| Compound | Space group | System | Functional | Result | expt. |
|---|---|---|---|---|---|
| Li7P5 | I-42m | - | PBEsol, harmonic | upper bound over lower bound of the lowest phononic bandgap from DFT-PBEsol (taken as 1 without a gap) 1; ZPE (PBEsol) 56.0 meV per atom; harmonic lattice entropy at 298 K from PBEsol phonons 242 J/(mol K) | - |
| Ni20Be3B6 | Fm-3m, #225 | element: Be | PBEsol, harmonic | upper bound over lower bound of the lowest phononic bandgap from DFT-PBEsol (taken as 1 without a gap) 1.03; ZPE (PBEsol) 55.2 meV per atom; harmonic lattice entropy at 298 K from PBEsol phonons 626 J/(mol K); harmonic Cv(298 K) from PBEsol 600 J/(mol K); mean vibration frequency ⟨ω⟩ of beryllium atoms with the PBEsol functional 293 cm^-1; PBEsol rms displacement of Be along one axis at 298 K 0.124 Å | - |
| HfTiMoB2 | Amm2, #38 | - | PBEsol, harmonic | upper bound over lower bound of the lowest phononic bandgap from DFT-PBEsol (taken as 1 without a gap) 1.49; ZPE (PBEsol) 63.9 meV per atom; harmonic lattice entropy at 298 K from PBEsol phonons 100.5 J/(mol K) | - |
| La2MgNiO6 | R-3, #148 | element: Ni | PBEsol, harmonic | upper bound over lower bound of the lowest phononic bandgap from DFT-PBEsol (taken as 1 without a gap) 1.17; ZPE (PBEsol) 62.9 meV per atom; harmonic lattice entropy at 298 K from PBEsol phonons 204 J/(mol K); harmonic Cv(298 K) from PBEsol 195 J/(mol K); mean vibration frequency ⟨ω⟩ of nickel atoms with the PBEsol functional 370 cm^-1 | - |
| PaAs2 | P4/nmm, #129 | - | PBEsol, harmonic | upper bound over lower bound of the lowest phononic bandgap from DFT-PBEsol (taken as 1 without a gap) 1; ZPE (PBEsol) 26.1 meV per atom; harmonic lattice entropy at 298 K from PBEsol phonons 110.4 J/(mol K); harmonic Cv(298 K) from PBEsol 71.7 J/(mol K) | - |
| CuCoMn2O6 | P1 | - | PBEsol, harmonic | upper bound over lower bound of the lowest phononic bandgap from DFT-PBEsol (taken as 1 without a gap) 1; ZPE (PBEsol) 67.4 meV per atom; harmonic lattice entropy at 298 K from PBEsol phonons 175 J/(mol K); harmonic Cv(298 K) from PBEsol 191 J/(mol K) | - |
| Be2(BO3)(ClO2) | C2, #5 | - | PBEsol, harmonic | upper bound over lower bound of the lowest phononic bandgap from DFT-PBEsol (taken as 1 without a gap) 1.06; ZPE (PBEsol) 105.0 meV per atom; harmonic lattice entropy at 298 K from PBEsol phonons 126.9 J/(mol K) | - |
| RaHBr | P4/nmm, #129 | - | PBEsol, harmonic | upper bound over lower bound of the lowest phononic bandgap from DFT-PBEsol (taken as 1 without a gap) 5.92; ZPE (PBEsol) 56.1 meV per atom; harmonic lattice entropy at 298 K from PBEsol phonons 107.4 J/(mol K) | - |
| Cs2TlIrBr6 | Fm-3m, #225 | element: Cs | PBEsol, harmonic | upper bound over lower bound of the lowest phononic bandgap from DFT-PBEsol (taken as 1 without a gap) 1.11; ZPE (PBEsol) 15.8 meV per atom; harmonic lattice entropy at 298 K from PBEsol phonons 555 J/(mol K); mean vibration frequency ⟨ω⟩ of cesium atoms with the PBEsol functional 36 cm^-1; PBEsol ⟨F⟩ of Cs 11 N/m; PBEsol rms displacement of Cs along one axis at 0 K 0.0618 Å | - |
| Li2ZrN2 | P-3m1 | - | PBEsol, harmonic | upper bound over lower bound of the lowest phononic bandgap from DFT-PBEsol (taken as 1 without a gap) 1; ZPE (PBEsol) 77.1 meV per atom; harmonic lattice entropy at 298 K from PBEsol phonons 70.5 J/(mol K); harmonic Cv(298 K) from PBEsol 89.0 J/(mol K) | - |
| Tl2CdSnTe4 | I-42m, #121 | element: Tl | PBEsol, harmonic | upper bound over lower bound of the lowest phononic bandgap from DFT-PBEsol (taken as 1 without a gap) 1.18; ZPE (PBEsol) 14.5 meV per atom; harmonic lattice entropy at 298 K from PBEsol phonons 436.0 J/(mol K); mean vibration frequency ⟨ω⟩ of thallium atoms with the PBEsol functional 38 cm^-1; PBEsol ⟨F⟩ of Tl 20 N/m | - |
| Ru3P2 | P-3m1 | - | PBEsol, harmonic | upper bound over lower bound of the lowest phononic bandgap from DFT-PBEsol (taken as 1 without a gap) 1.12; ZPE (PBEsol) 45.3 meV per atom; harmonic lattice entropy at 298 K from PBEsol phonons 130.0 J/(mol K); harmonic Cv(298 K) from PBEsol 109.0 J/(mol K) | - |
| K2TeO3 | P31m, #157 | - | PBEsol, harmonic | upper bound over lower bound of the lowest phononic bandgap from DFT-PBEsol (taken as 1 without a gap) 1.41; ZPE (PBEsol) 44.1 meV per atom; harmonic lattice entropy at 298 K from PBEsol phonons 190.2 J/(mol K) | - |
| Rb2NaAs | Cmcm | element: Na | PBEsol, harmonic | upper bound over lower bound of the lowest phononic bandgap from DFT-PBEsol (taken as 1 without a gap) 1.22; ZPE (PBEsol) 16.0 meV per atom; harmonic lattice entropy at 298 K from PBEsol phonons 204.8 J/(mol K); mean vibration frequency ⟨ω⟩ of sodium atoms with the PBEsol functional 142 cm^-1; PBEsol ⟨F⟩ of Na 33 N/m; PBEsol rms displacement of Na along one axis at 0 K 0.0824 Å | - |
| KInTe2 | I4/mcm, #140 | element: K | PBEsol, harmonic | upper bound over lower bound of the lowest phononic bandgap from DFT-PBEsol (taken as 1 without a gap) 1; ZPE (PBEsol) 17.8 meV per atom; harmonic lattice entropy at 298 K from PBEsol phonons 190.8 J/(mol K); harmonic Cv(298 K) from PBEsol 97.6 J/(mol K); mean vibration frequency ⟨ω⟩ of potassium atoms with the PBEsol functional 97 cm^-1; PBEsol rms displacement of K along one axis at 298 K 0.186 Å | - |
| LiAuTe | F-43m | element: Te | PBEsol, harmonic | upper bound over lower bound of the lowest phononic bandgap from DFT-PBEsol (taken as 1 without a gap) 1.23; ZPE (PBEsol) 26.3 meV per atom; harmonic lattice entropy at 298 K from PBEsol phonons 121.8 J/(mol K); mean vibration frequency ⟨ω⟩ of tellurium atoms with the PBEsol functional 115 cm^-1; PBEsol ⟨F⟩ of Te 108 N/m; PBEsol rms displacement of Te along one axis at 0 K 0.038 Å | - |
| YCuSi | P6_3/mmc, #194 | - | PBEsol, harmonic | upper bound over lower bound of the lowest phononic bandgap from DFT-PBEsol (taken as 1 without a gap) 1.36; ZPE (PBEsol) 34.7 meV per atom; harmonic lattice entropy at 298 K from PBEsol phonons 94.2 J/(mol K) | - |
| Li2SrAs2 | I4/mmm | - | PBEsol, harmonic | upper bound over lower bound of the lowest phononic bandgap from DFT-PBEsol (taken as 1 without a gap) 1.39; ZPE (PBEsol) 39.2 meV per atom; harmonic lattice entropy at 298 K from PBEsol phonons 154.5 J/(mol K) | - |
| UAsN | P4/nmm | - | PBEsol, harmonic | upper bound over lower bound of the lowest phononic bandgap from DFT-PBEsol (taken as 1 without a gap) 1.68; ZPE (PBEsol) 41.8 meV per atom; harmonic lattice entropy at 298 K from PBEsol phonons 88.2 J/(mol K); harmonic Cv(298 K) from PBEsol 66.3 J/(mol K) | - |
| LiTcB4 | Immm, #71 | - | PBEsol, harmonic | upper bound over lower bound of the lowest phononic bandgap from DFT-PBEsol (taken as 1 without a gap) 1.28; ZPE (PBEsol) 97.4 meV per atom; harmonic lattice entropy at 298 K from PBEsol phonons 67.2 J/(mol K); harmonic Cv(298 K) from PBEsol 91.2 J/(mol K) | - |
| Tl2MgSnTe4 | I-42m, #121 | element: Tl | PBEsol, harmonic | upper bound over lower bound of the lowest phononic bandgap from DFT-PBEsol (taken as 1 without a gap) 1.09; ZPE (PBEsol) 17.0 meV per atom; harmonic lattice entropy at 298 K from PBEsol phonons 416.8 J/(mol K); mean vibration frequency ⟨ω⟩ of thallium atoms with the PBEsol functional 38 cm^-1; PBEsol ⟨F⟩ of Tl 20 N/m; PBEsol rms displacement of Tl along one axis at 0 K 0.0503 Å | - |
| HfGe | Fm-3m, #225 | element: Ge | PBEsol, harmonic | upper bound over lower bound of the lowest phononic bandgap from DFT-PBEsol (taken as 1 without a gap) 1.3; ZPE (PBEsol) 29.4 meV per atom; harmonic lattice entropy at 298 K from PBEsol phonons 70.2 J/(mol K); mean vibration frequency ⟨ω⟩ of germanium atoms with the PBEsol functional 200 cm^-1; PBEsol ⟨F⟩ of Ge 182 N/m; PBEsol rms displacement of Ge along one axis at 0 K 0.0369 Å | - |
| CsYZnTe3 | Cmcm, #63 | element: Cs | PBEsol, harmonic | upper bound over lower bound of the lowest phononic bandgap from DFT-PBEsol (taken as 1 without a gap) 1; ZPE (PBEsol) 18.2 meV per atom; harmonic lattice entropy at 298 K from PBEsol phonons 285.6 J/(mol K); mean vibration frequency ⟨ω⟩ of cesium atoms with the PBEsol functional 50 cm^-1; PBEsol ⟨F⟩ of Cs 21 N/m; PBEsol rms displacement of Cs along one axis at 0 K 0.0533 Å | - |
| LiPd2Al | I4/mmm | - | PBEsol, harmonic | upper bound over lower bound of the lowest phononic bandgap from DFT-PBEsol (taken as 1 without a gap) 1.52; ZPE (PBEsol) 44.8 meV per atom; harmonic lattice entropy at 298 K from PBEsol phonons 107.2 J/(mol K); harmonic Cv(298 K) from PBEsol 87.2 J/(mol K) | - |
| LiBaSF | P4/nmm, #129 | - | PBEsol, harmonic | upper bound over lower bound of the lowest phononic bandgap from DFT-PBEsol (taken as 1 without a gap) 1; ZPE (PBEsol) 40.4 meV per atom; harmonic lattice entropy at 298 K from PBEsol phonons 114.8 J/(mol K); harmonic Cv(298 K) from PBEsol 89.6 J/(mol K) | - |
| MgSnS2 | I41/amd | - | harmonic phonons (PBEsol, with r2SCAN's Born charges) | upper bound over lower bound of the lowest phononic bandgap from DFT-PBEsol (taken as 1 without a gap) 1.04; ZPE (PBEsol) 28.3 meV per atom; harmonic lattice entropy at 298 K from PBEsol phonons 145.2 J/(mol K); harmonic Cv(298 K) from PBEsol 94.8 J/(mol K) | - |
| CaLu2O2F4 | P-3m1 | - | PBEsol, harmonic | upper bound over lower bound of the lowest phononic bandgap from DFT-PBEsol (taken as 1 without a gap) 1; ZPE (PBEsol) 51.4 meV per atom; harmonic lattice entropy at 298 K from PBEsol phonons 211.5 J/(mol K); harmonic Cv(298 K) from PBEsol 189.9 J/(mol K) | - |
| Hf2AuBe2 | P4/mbm, #127 | element: Au | PBEsol, harmonic | upper bound over lower bound of the lowest phononic bandgap from DFT-PBEsol (taken as 1 without a gap) 2.94; ZPE (PBEsol) 49.0 meV per atom; harmonic lattice entropy at 298 K from PBEsol phonons 143.0 J/(mol K); mean vibration frequency ⟨ω⟩ of gold atoms with the PBEsol functional 101 cm^-1; PBEsol ⟨F⟩ of Au 131 N/m; PBEsol rms displacement of Au along one axis at 0 K 0.0304 Å | - |
| HfAuGa | P63mc | element: Au | PBEsol, harmonic | upper bound over lower bound of the lowest phononic bandgap from DFT-PBEsol (taken as 1 without a gap) 1.07; ZPE (PBEsol) 24.4 meV per atom; harmonic lattice entropy at 298 K from PBEsol phonons 117.9 J/(mol K); mean vibration frequency ⟨ω⟩ of gold atoms with the PBEsol functional 103 cm^-1; PBEsol ⟨F⟩ of Au 149 N/m; PBEsol rms displacement of Au along one axis at 0 K 0.0314 Å | - |
| ZrN | P4/nmm, #129 | - | PBEsol, harmonic | upper bound over lower bound of the lowest phononic bandgap from DFT-PBEsol (taken as 1 without a gap) 1; ZPE (PBEsol) 54.0 meV per atom; harmonic lattice entropy at 298 K from PBEsol phonons 46.0 J/(mol K) | ZrN (Fm-3m): standard entropy 9.29 cal/(mol K) (298 K, S298 - S0, without zero-point entropy) |
| WNiB2 | Pnma, #62 | element: Ni | PBEsol, harmonic | upper bound over lower bound of the lowest phononic bandgap from DFT-PBEsol (taken as 1 without a gap) 1.13; ZPE (PBEsol) 74.3 meV per atom; harmonic lattice entropy at 298 K from PBEsol phonons 72.0 J/(mol K); mean vibration frequency ⟨ω⟩ of nickel atoms with the PBEsol functional 257 cm^-1; PBEsol ⟨F⟩ of Ni 261 N/m; PBEsol rms displacement of Ni along one axis at 0 K 0.0355 Å | - |
| Ba3Er4O9 | R3, #146 | - | PBEsol, harmonic | upper bound over lower bound of the lowest phononic bandgap from DFT-PBEsol (taken as 1 without a gap) 1; ZPE (PBEsol) 47.1 meV per atom; harmonic lattice entropy at 298 K from PBEsol phonons 448 J/(mol K); harmonic Cv(298 K) from PBEsol 342 J/(mol K) | - |